Crystal & Space group & Case & Functional & Lowest optical phonon at the zone centre (negative if imaginary) [cm⁻¹] \\
\hline
HfFeNiSi2 & I-4m2 & -2.4% uniaxial strain along [001], other dimensions held & PET-OMat-S (machine-learned potential) & 137.9 \\
LaSnN & P4/nmm, no. 129 & - & HISS+SOC & 17.53 \\